Simulation summary

Within PET-OMat-S (machine-learned potential), Co3Cu (space group P-6m2) is found to have a unit cell volume (4 atoms) of 44.29 Å³ and a volume per atom of 11.07 Å³.
Within MACE-MPA-0 (machine-learned potential), MoRbSO6 (space group P312) is found to have a unit cell volume (9 atoms) of 134.4 Å³.
SrSi2 (space group P-3m1) was studied in PET-OMAD-S (machine-learned potential), where its unit cell volume (Z = 1) equals 67.77 Å³.
Within LDA, Ga3ZnCo4 (space group P4/mmm) is found to have a unit cell volume of 89.03 Å³ and a number of atoms in the cell of 8.
ZnSn3O4 (space group Cmmm) was studied in SevenNet-l3i5 (machine-learned potential) (remark: doubtful: it relaxed to a cell whose proportions differ from the given one's by over 8%), where its unit cell volume (16 atoms) equals 238.2 Å³.
Within MACE-MPA-0 (machine-learned potential), Co2GeSi (space group P21) is found to have a unit cell volume of 92.31 Å³ and a number of formula units Z of 2.
Li2PbWO6 (space group P4/m) was studied in PET-MAD-S 1.6 (machine-learned potential), where its unit cell volume (10 atoms) equals 120.0 Å³.
Within GFN1-xTB (tight binding), Ga3PAs2 (space group I-4m2) is found to have a unit cell volume of 281.7 Å³ and a number of atoms in the cell of 12.
Within r2SCAN, RbIF6 (space group Fm-3m) is found to have a unit cell volume of 887.7 Å³ and a number of atoms in the cell of 32.
SnHf2S4Se2 (space group Cm) was studied in LDA, where its unit cell volume (Z = 2) equals 394.4 Å³.
Within PBEsol, anti-rutile dititanium nitride is found to have a unit cell volume (6 atoms) of 72.18 Å³.
Within r2SCAN, MnLi2OS (space group I212121) is found to have a unit cell volume of 247.2 Å³ and a number of formula units Z of 4.
Within r²SCAN+D3(BJ)-ATM, CaAuBi (space group P63/mmc) is found to have a unit cell volume of 160.7 Å³ and a number of formula units Z of 2.
Within r2SCAN, strontium metavanadate (SrV2O6) (space group C2/m) is found to have a unit cell volume (18 atoms) of 275.8 Å³.
Ti3Pr2O8Cl2 (space group Pbcn) was studied in r2SCAN, where its unit cell volume equals 874.8 Å³ and its number of formula units Z equals 4.
Cu5Rh (space group R32) was studied in r2SCAN, where its unit cell volume (hexagonal axes, 18 atoms) equals 215.3 Å³.
Within PBE, NbAlPb2O6 (space group P4/mmm) is found to have a unit cell volume of 125.3 Å³ and a number of atoms in the cell of 10.
OsScSr2O6 (space group P-1) was studied in r2SCAN, where its unit cell volume equals 127.7 Å³ and its number of atoms in the cell equals 10.
Within PBEsol, NbTaC2 (space group P4/mmm) is found to have a unit cell volume of 43.94 Å³ and a number of formula units Z of 1.
Within r2SCAN, PdCoNb (space group Imm2) is found to have a unit cell volume of 86.36 Å³, a number of formula units Z of 2 and a volume per atom of 14.39 Å³.
CuPt-ordered GaAlAs2 (space group R3m) was studied in MACE-MPA-0 (machine-learned potential), where its unit cell volume (hexagonal axes) equals 282.3 Å³ and its number of formula units Z equals 3.
magnesium monosulfide (MgS) (space group P63mc) was studied in LDA, where its unit cell volume (8 atoms) equals 179.5 Å³.
NiCo (space group R-3m) was studied in PET-OMat-S (machine-learned potential), where its unit cell volume (hexagonal axes, 6 atoms) equals 64.73 Å³.
Al2B (space group C2/m) was studied in r2SCAN, where its unit cell volume equals 1900 Å³ and its number of atoms in the cell equals 150.
Fe2B2O5 (space group P-1) was studied in LDA, where its unit cell volume equals 163.1 Å³ and its number of formula units Z equals 2.
Within HSEsol, BaB2Se6 (space group Cmce) is found to have a unit cell volume (Z = 4) of 884.2 Å³ and a volume per atom of 24.56 Å³.
La3W2N6 (space group I4/mmm) was studied in r2SCAN, where its unit cell volume equals 320.6 Å³ and its number of formula units Z equals 2.
ZnCd2SeTe2 (space group Imm2) was studied in r²SCAN+D4+SOC, where its unit cell volume (Z = 2) equals 364.3 Å³.
ZnIrBr6 (space group R-3) was studied in PET-OMAD-S (machine-learned potential), where its unit cell volume (hexagonal axes) equals 577.4 Å³ and its number of formula units Z equals 3.
Within PBE, NiAs-type NiBi is found to have a unit cell volume (4 atoms) of 79.08 Å³.
Within r2SCAN, Co3Lu2B6 (space group Cmmm) is found to have a unit cell volume (Z = 2) of 220.2 Å³.
Within PET-MAD-S 1.6 (machine-learned potential), Ge5SSe2Te2 (space group Imm2) is found to have a unit cell volume of 494.3 Å³, a number of formula units Z of 2 and a volume per atom of 24.72 Å³.